Simulation summary

crystal & symmetry & case & functional & remark & result \\
\hline
Ir(110) (Fm-3m) with a MoC(10-10) (P-6m2) overlayer & - & - & r2SCAN+rVV10 & - & interfacial work of separation 5.64 J/m2; minimum distance across the interface d$_{min}$ 1.93 angstrom; work function of MoC minus that of Ir 0.49 eV \\
TmFe₆Sn₆ & P6/mmm, hexagonal & - & DFT-r2SCAN & - & ε$_{2}$^inter(3 eV) 19; ε$_{2}$^inter(5 eV) 9.5 \\
R-3m RbDyS2(11-20) on Fd-3m Si(100), fit 3 & - & - & r2SCAN+rVV10 & - & interfacial work of separation 1.01 J/m2; minimum distance across the interface d$_{min}$ 2.23 angstrom; dipole-induced potential shift at the interface -2.32 eV \\
Cd8Te7Se & F-43m & (110) surface, ending in half a plane of Cd4Te4 over Cd4Te3Se, from the bulk band edges & DFT-HSE06 & - & conduction band minimum below the vacuum level 4.52 eV \\
Rb$_{2}$AuAs & Cmcm & - & r2SCAN+rVV10 & - & incompressibility 22 GPa \\
rock-salt lanthanum monotelluride & Fm-3m & - & r2SCAN, from the optical spectrum & - & plasma frequency of the Drude term 4.96 eV \\
CoSi2 on AlGaSb2(110) & - & - & r2SCAN with HSE06 band edges & this method failed a lab check: a barrier's change between two contacts on one III–V crystal; this method failed a lab check: a barrier's change between two nitrides or other such compounds on Si or Ge & electron Schottky barrier 0.43 eV; hole Schottky barrier 0.42 eV \\
Ba4Mg3Zn2 & C2/m & - & DFT-r2SCAN & - & ρλ product along the least favorable axis 84.5 ×10⁻¹⁶ Ω m²; spin polarization of the current -4 % \\
Pt$_{5}$Al & P-62m & neutral aluminum vacancy ($\mathrm{V_{Al}}$), 36-atom cell, Al-rich & DFT-HSE06 & doubtful: it includes the strain energy of another functional's geometry & energy of formation 4.47 eV \\
Ni$_{3}$Cu$_{7}$ & C2/m & - & DFT-r2SCAN & - & shear elastic modulus 65.2 GPa; Young's modulus 175 GPa; Poisson's ratio σ 0.34; density ρ 9.31 g/cm³; hydrostatic bulk modulus 183 GPa; elastic anisotropy index Aᵁ 1.9 \\
CsCmGeS4 & P212121 & - & r2SCAN+rVV10 & - & average volume per atom 27.7 Å^3/atom \\
Ti$_{3}$PdAl$_{2}$C & Fd-3m & - & DFT-r2SCAN & - & shear elastic modulus 91.2 GPa; Young's modulus 231 GPa; Poisson's ratio σ 0.27; density ρ 5.35 g/cm³; hydrostatic bulk modulus 166 GPa; elastic anisotropy index Aᵁ 0.11 \\
zinc-blende CdTe & F-43m & Ga on Cd's site next to a vacancy of Cd & DFT-HSE06 & - & total magnetic moment in charge state +1 0 μ_B; total magnetic moment in charge state -1 0 μ_B \\
CaBiMn$_{2}$O$_{6}$ & Pmn2$_{1}$ & - & r2SCAN+U & - & main component V$_{zz}$ of the EFG tensor at Ca -2.05 ×10²¹ V/m²; asymmetry parameter of the electric field gradient at Ca 0.39; Ca quadrupolar coupling constant C$_{Q}$ (absolute value) 2.03 MHz; highest ν$_{NQR}$(Ca) 0.427 MHz; main component V$_{zz}$ of the EFG tensor at Bi -12.7 ×10²¹ V/m²; asymmetry parameter of the electric field gradient at Bi 0.04 \\
cubic C(100)/Cu₂ZnGeS₄(001) stack & - & - & r2SCAN+rVV10 & - & minimum distance across the interface d$_{min}$ 1.92 angstrom \\
VNi$_{4}$Zn$_{3}$ & P4/mmm & - & DFT-r2SCAN & - & abs. cross section per particle volume (small sphere in water, 400–700 nm) 18 μm²/μm³; abs. cross section per particle volume (small sphere in water, 700–1350 nm) 4.2 μm²/μm³ \\
CaY$_{5}$Zn$_{6}$ & Cmmm & - & DFT-r2SCAN & - & mean ε2 over 800–2500 nm (interband only, no Drude term) 17 \\
Ag$_{4}$Al$_{5}$ & P-1 & - & HSE12 & - & density of states within about 0.2 eV of the Fermi energy 0.243 states/eV per atom \\
CdZn$_{4}$O$_{5}$ & I-4m2 & electrons & HSE06+SOC & - & S at carrier concentration 1e+18 cm⁻³ and T = 600 K -400 μV/K; S at carrier concentration 1e+19 cm⁻³ and T = 600 K -211 μV/K; S at carrier concentration 1e+20 cm⁻³ and T = 600 K -71 μV/K \\
NaMnI3 & P21/m & - & r2SCAN+U+rVV10 & - & hole effective mass along the b axis 1.8 m₀; effective mass of holes in a direction inclined at 12° to [101] 10 m₀; effective mass of holes in a direction inclined at 8° to [10−1] 22 m₀ \\
Y$_{3}$In$_{3}$HfSe$_{8}$ & R-3m & holes & HSE06+SOC & - & max. power factor/τ (T = 300 K) 2.4 ×10¹⁰ W/(m K² s); max. power factor/τ (T = 600 K) 6.6 ×10¹⁰ W/(m K² s); max. power factor/τ (T = 900 K) 12 ×10¹⁰ W/(m K² s) \\
C$_{10}$H$_{10}$ClN$_{3}$O$_{2}$S & Cc & - & r2SCAN+rVV10 & - & E above hull 308 meV atom⁻¹; energy of cohesion 4.77 eV per atom; density ρ 1.61 g/cm³ \\
B4NP2As & Pm & - & DFT-PBEsol & - & Hill shear modulus 142.2 GPa; Young's modulus (Voigt–Reuss–Hill average) 339.3 GPa; VRH Poisson's ratio 0.193; Vickers hardness H$_{V}$ from an empirical formula 21.48 GPa; polycrystalline longitudinal elastic wave velocity v$_{l}$ 9.871 km/s; polycrystalline transverse sound velocity 6.088 km/s \\
CoPt$_{3}$ & I4/mmm & - & DFT-r2SCAN & - & incompressibility 243 GPa \\
FeNi5Pt2 & Pbam & - & DFT-r2SCAN & - & mean Bader effective charge Q$_{B}$ of Fe 0.74 e; mean Bader effective charge Q$_{B}$ of Ni 0.17 e; mean Bader effective charge Q$_{B}$ of Pt -0.80 e \\
Y$_{2}$Pd$_{2}$O$_{5}$ & P4$_{2}$/m & at 600 K & DFT-r2SCAN & - & frequency at 50% cumulative lattice thermal conductivity for 100 nm grains 69 cm⁻¹; frequency at 90% cumulative lattice thermal conductivity for 100 nm grains 308 cm⁻¹ \\
TmRhB$_{4}$ & Pbam & - & DFT-r2SCAN & - & elastic modulus c$_{44}$ 122 GPa; elastic modulus c$_{55}$ 133 GPa; elastic modulus c$_{66}$ 213 GPa \\
VSiO$_{3}$ & C2/c & double counting: following, bands: r2scan, kelvin: 600 & r2SCAN+DMFT at 600 K & - & magnetic-ion contribution to the states at the poorer edge of the DMFT gap (0 if there is no gap or a wide band sets it) 0.00 % \\
Cu$_{57}$W$_{34}$P$_{9}$ amorphous alloy & - & - & DFT-r2SCAN & a learned potential made the glass & density ρ 12.515 g/cm³; average CN 12.073; average nearest-neighbor bond length 2.656 angstrom; energy of formation from the elements 0.222 eV per atom \\
In2Nb3Se4S2 & P-6m2 & - & r2SCAN+rVV10 & - & magnetic moment per atom 0.00 μB/atom \\
potassium hexafluoroaurate & R-3m & holes & HSE06+SOC & The holes are so heavy that they may hop rather than move in bands, which the calculation assumes & S at carrier concentration 1e+18 cm⁻³ and T = 600 K 840 μV/K; S at carrier concentration 1e+19 cm⁻³ and T = 600 K 642 μV/K; S at carrier concentration 1e+20 cm⁻³ and T = 600 K 443 μV/K; S at carrier concentration 1e+21 cm⁻³ and T = 600 K 240 μV/K \\
CdMn$_{2}$TiO$_{6}$ & R3 & - & r2SCAN+U & - & Ti magnetic moment 0.06 μ_B \\